DFT results

r2SCAN+rVV10 run on TiMn3RuP4 [P21/m] finished: cell volume = 247.1 Å³, number of formula units Z = 2
PBE+D3(BJ) run on Al₈Te₄Se₃S [P3m1] finished: cell volume = 431.4 Å³, number of atoms in the cell = 16
vdW-DF-cx run on TlHS [Pmc21] finished: cell volume (Z = 2) = 120.2 Å³, volume per atom = 20.04 Å³
PET-OMat-S (machine-learned potential) run on HfZrTi₂Pd₄Cu₄Al₄ [I4̄2m] finished: cell volume = 486.9 Å³, number of formula units Z = 2
DFT-r2SCAN run on NbV2C [Cmcm] finished: cell volume = 189.4 Å³, number of atoms in the cell = 16, volume per atom = 11.84 Å³
DFT-PBEsol run on Zn₆Se₅Te [P3m1] finished: cell volume = 279.2 Å³, number of formula units Z = 1
r2SCAN+rVV10 run on Rh₂TeSCl₂ [Cm] finished: cell volume = 257.5 Å³, number of atoms in the cell = 12, volume per atom = 21.46 Å³
DFT-PBEsol run on SrGeNb₂O₈ [C2/m] finished: cell volume = 359.9 Å³, number of atoms in the cell = 24, volume per atom = 15.00 Å³